Computed values

MACE-MPA-0 (machine-learned potential) gives W₃Ta [P4/mmm, no. 123] a unit-cell volume (4 atoms) of 66.12 Å³.

PET-OMat-S (machine-learned potential) gives CuRu₂ [P4/mmm, no. 123] a unit-cell volume of 46.49 Å³ and a number of atoms in the cell of 3.

r2SCAN+SOC gives NbZr₃N₃ [Cmcm, no. 63] a unit-cell volume (Z = 4) of 372.1 Å³.

TPSS predicts that nickel monoboride [I4₁/amd, no. 141] has a unit-cell volume of 126.6 Å³ and a number of atoms in the cell of 16.

DFT (PBEsol) predicts that GaMo [Pm3̄m, no. 221] has a unit-cell volume of 29.33 Å³ and a number of formula units Z of 1.

r2SCAN+SOC predicts that IrGeP [Pmn2₁, no. 31] has a unit-cell volume of 95.49 Å³ and a number of atoms in the cell of 6.

DFT (PBE) predicts that TiHfCN [R3m] has a unit-cell volume (hexagonal axes, 12 atoms) of 132.7 Å³ and a volume per atom of 11.05 Å³.

Stillinger-Weber (force field) gives Zn₂SSe [R3m, no. 160] a unit-cell volume (hexagonal axes) of 257.1 Å³, a number of formula units Z of 3 and a volume per atom of 21.43 Å³.

r2SCAN+SOC gives Pd₂ScLa [P4/mmm, no. 123] a unit-cell volume (Z = 1) of 83.96 Å³ and a volume per atom of 20.99 Å³.

r2SCAN+rVV10 gives AmAgCsTe₃ [Cmcm, no. 63] a unit-cell volume (24 atoms) of 859.2 Å³.

DFT (r2SCAN) gives Mn₃Nb₂TaC [Fdd2, no. 43] a unit-cell volume (Z = 16) of 1592 Å³.

MS-B86bl gives Rh₃Hf₂Y [P4/mmm, no. 123] a unit-cell volume (Z = 1) of 109.2 Å³.

DFT (r2SCAN) predicts that AlTcC₂ [P6₃/mmc, no. 194] has a unit-cell volume (8 atoms) of 74.88 Å³.

DFT (PBEsol) predicts that Al₄Ni₂NbTa [Cm, no. 8] has a unit-cell volume of 230.6 Å³, a number of formula units Z of 2 and a volume per atom of 14.41 Å³.

DFT (r2SCAN) gives MnFeNi4Ga2 [R-3m] a unit-cell volume (hexagonal axes, 24 atoms) of 283.7 Å³.

DFT (r2SCAN) predicts that FeCrV₂ [Fm3̄m, no. 225] has a unit-cell volume of 188.1 Å³, a number of atoms in the cell of 16 and a volume per atom of 11.76 Å³.

DFT (r2SCAN) gives MnCu₂Te₃ [P2₁/m, no. 11] a unit-cell volume (Z = 2) of 295.1 Å³.

DFT (PBE) predicts that Al2SiO2N2 [P21/m] has a unit-cell volume of 158.8 Å³ and a number of formula units Z of 2.

DFT (r2SCAN) predicts that KPd4Pt4Si8 [P4] has a unit-cell volume (Z = 1) of 317.6 Å³.

DFT (r2SCAN) gives La4AgZn2Al [R-3m] a unit-cell volume (hexagonal axes, 24 atoms) of 652.1 Å³.

DFT (PBEsol) gives indium(I) oxide [Fd3̄m, no. 227] a unit-cell volume of 1427 Å³ and a number of formula units Z of 8.

MACE-MPA-0 (machine-learned potential) gives CoIrV₆ [I4/mmm, no. 139] a unit-cell volume of 210.4 Å³, a number of formula units Z of 2 and a volume per atom of 13.15 Å³.

DFT (PBE) predicts that Dy3Mn6Si2 [I-42m] has a unit-cell volume (Z = 4) of 727.8 Å³ and a volume per atom of 16.54 Å³.

rigid-ion Morse (force field) predicts that scandium(III) oxide [Pbcn, no. 60] has a unit-cell volume (Z = 4) of 227.6 Å³.